DFT results

When ScYO₂Te in P2₁/m is calculated with r2SCAN, the 1D u_rms(Y) at 0 K is 0.036 Å, the 1D u_rms(Sc) at 0 K is 0.043 Å, the 1D u_rms(O) at 0 K is 0.054 Å and the 1D u_rms(Te) at 0 K is 0.039 Å.
We ran r2SCAN on HfMgN₂ in R3̄m and found that its in-plane (ab) hole effective mass is 0.71 m_0 and its effective mass of holes in the c direction is 1.1 m_0.
We ran r2SCAN shifted to the HSE06 gap on AgK₃F₄ in I4/mmm and found that its photon energy at which the direct absorption coefficient reaches 1 μm⁻¹ is 5.18 eV, its theoretical E_onset − Eg is 0.80 eV, its photon energy at which the direct absorption coefficient reaches 10 μm⁻¹ is 6.70 eV, its optical absorption coefficient for vertical transitions at a wavelength of 589 nm is 0.00 per μm and its ideal solar cell efficiency for a 0.5 μm thick absorber with direct absorption only is 0.0 %.
When Zr2Fe7 in C2/m is calculated with r2SCAN, the 4d-projected electron count per Zr site in the occupied bands is 3.2, the barycentre of the filled part of the Zr 4d band referenced to the Fermi energy is -2.39 eV, the 3d-projected electron count per Fe site in the occupied bands is 6.7 and the barycentre of the filled part of the Fe 3d band referenced to the Fermi energy is -2.55 eV.
We ran r2SCAN+rVV10 on SnAg₆Te₄ in Fmm2 and found that its Pugh's ratio B/G is 3.95, its vl is 2.99 km/s, its transverse sound velocity is 1.30 km/s, its average speed of sound is 1.47 km/s, its Debye characteristic temperature is 150 K and its minimal lattice thermal conductivity (k_min) is 0.36 W m⁻¹ K⁻¹.
We ran r2SCAN on Mn₂Li₂GeO₅ in P2₁ and found that its bulk elastic modulus is 86 GPa.
We ran rVV10 on a 2D form of Al₂Mg₂Se₃Te₂ in P3̄m1 (number of layers: 2) and found that its mh* (harmonic average over directions) is 1.805 m_0.
We ran HSE06 with spin–orbit coupling on CB electrons in Pb₃GeO₅ in P2₁ and found that its Seebeck coefficient at 600 K and a carrier concentration of 1e+18 cm⁻³ is -572 μV K⁻¹, its Seebeck coefficient at 600 K and a carrier concentration of 1e+19 cm⁻³ is -375 μV K⁻¹, its Seebeck coefficient at 600 K and a carrier concentration of 1e+20 cm⁻³ is -187 μV K⁻¹ and its Seebeck coefficient at 600 K and a carrier concentration of 1e+21 cm⁻³ is -63 μV K⁻¹.
We ran r2SCAN+rVV10 on Ag₆Te₂Se in C2/c and found that its monolayer E_vac − E_VBM is 4.92 eV, its electron affinity EEA of the free-standing monolayer is 4.75 eV, its layer thickness z_max − z_min from atomic coordinates is 4.60 Å, its center-to-center distance between adjacent layers in the bulk is 6.91 Å and its shortest interlayer contact distance d_min is 3.31 Å.
We ran r2SCAN on OsBaO₃ in Pm3̄m and found that its net magnetization is 0.0 μB/atom.
We ran r2SCAN+rVV10 with HSE06 band edges on YF₃(010) [Pnma] covered by TaB₂(101̄1) [P6/mmm] (remark: this method failed a lab check: a barrier's change between two metals on one substrate) and found that its barrier height ΦBn is 2.87 eV and its barrier height ΦBp is 7.44 eV.
When TiNaCsS₃ in C2/c is calculated with r2SCAN+rVV10, the theoretical E_gap is 1.6 eV.
We ran r2SCAN on InZnSr₂ in P4/mmm and found that its reflectivity at 450 nm is 63 %, its reflectivity at 550 nm is 58 %, its reflectivity at 633 nm is 59 % and its reflectivity at 650 nm is 59 %.
When PdMg₃ in P6₃cm is calculated with r2SCAN, the electron-phonon coupling strength is 0.35, the relative contribution of the three lowest phonon branches to λ is 21 %, the superconducting critical temperature Tc is 0.00 K, the anisotropic Tc is 0.00 K, the Sommerfeld constant γ including the electron-phonon factor (1 + λ) is 5.4 mJ/(K² mol of formula units) and the spin-summed density of states at the Fermi energy is 0.42 per eV per atom.
When MoNb₁₅O₄₀F in C2 is calculated with r2SCAN, the mean Bader charge on niobium atoms is 2.91 e, the mean Bader charge on molybdenum atoms is 2.77 e, the mean Bader charge on oxygen atoms is -1.14 e and the mean Bader charge on fluorine atoms is -0.71 e.
We ran r2SCAN on AlPd₂Ba₂ in Fdd2 and found that its second-order elastic constant C44 is 17.3 GPa, its second-order elastic constant C55 is 9.7 GPa and its second-order elastic constant C66 is 22.2 GPa.